| compound | theory | conventional cell volume (16 atoms) [Å³] |
|---|---|---|
| chalcopyrite CuBSe₂ | r2SCAN meta-GGA | 270.2 |